Simulation summary

Cu2Sn3 in No. 167 / r2SCAN / E_f 0.10 eV/atom
Nb2CoIrSi2 in No. 115, 1/1 SL / LDA / E_f -0.71 eV/atom
Zr2AgAl2 in P4/mbm / r2SCAN+rVV10 (remark: doubtful: it includes the strain energy of another functional's geometry) / E_f -0.41 eV/atom
Rb2BaPu3O12 in No. 2 / r2SCAN+U / E_f -2.53 eV/atom
NiCu3Mg2 in P-3m1 / RPA@r2SCAN / E_f 0.14 eV/atom
Ba2CoTiO6 in C2/m / r2SCAN+U / E_f -2.65 eV/atom
zero-dimensional perovskite Cs4PbBr6 in R-3c / r2SCAN+rVV10 / E_f -1.80 eV/atom
TlLu2F7 in No. 65 / r2SCAN / E_f -3.90 eV/atom
CdSiP2 in I-42d / LAK / E_f -0.32 eV/atom; vs lab value: formation enthalpy -108.8 kJ/mol
LiTaO3 in C2/m / r2SCAN / E_f -2.88 eV/atom; vs lab value: LiTaO3 (hexagonal, R3c): formation enthalpy -1419.2 kJ/mol (298 K)
Sr2AlH7 in No. 15 / r2SCAN / E_f -0.51 eV/atom
Pt2AgCu5 in No. 123 / MS1 / E_f -0.07 eV/atom
La4B6O15 in No. 15 / r2SCAN / E_f -3.18 eV/atom
YAg5 in No. 216 / r2SCAN / E_f -0.16 eV/atom
CoBeP in Pnma / r2SCAN / E_f -0.23 eV/atom
B3PAsSb in No. 8 / optPBE-vdW / E_f 0.04 eV/atom
YNiAl in No. 189 / BLYP / E_f -0.68 eV/atom
Ta3Mo3C4N2 in No. 3 / r2SCAN / E_f -0.57 eV/atom
Rb5N2I4 in No. 10 / r2SCAN+rVV10 / E_f -1.29 eV/atom
PdAg2Au in No. 139 / r2SCAN / E_f -0.12 eV/atom
Ge7S2Se2Te3 in C2/m / PET-OMAD-S (machine-learned potential) / E_f -0.17 eV/atom
NaCl-type YbS / r2SCAN+D3 / E_f -2.52 eV/atom; vs lab value: formation enthalpy -97.9 kcal/mol, or -2.12 eV/atom (298 K)
SrIr2P2 in C2/c / r2SCAN / E_f -0.97 eV/atom
Ba2RhSn in No. 160 / r2SCAN+rVV10 / E_f -0.50 eV/atom